First-principles data

| Formula | Symmetry | Case | Method | Result |
|---|---|---|---|---|
| beta-GaSe | P63/mmc | temperature: 300, bands: hse06, carriers: holes, doping: 19 | strained cells' stresses (r2SCAN+rVV10) | longitudinal modulus M passed to AMSET 58 GPa |
| Ba2AuGa7 | P4mm | - | r2SCAN | real permittivity ε′ at 633 nm -3.1; imaginary part of the relative permittivity at 633 nm 22 |